Calculations on Li2 Sn1 Te3 in Cmc2_1, No. 36 with r²SCAN+rVV10 yield a crystallographic density Dx of 4.41 g/cm³, a ΔE vs. competing phases of 32 meV atom⁻¹ and an atomization energy per atom of 3.01 eV/atom.
With r²SCAN+rVV10, we obtain for amorphous Sn44In21Ga18Al17 oxide (remark: a learned potential made the glass) a mass density ρm of 5.92 g/cm³.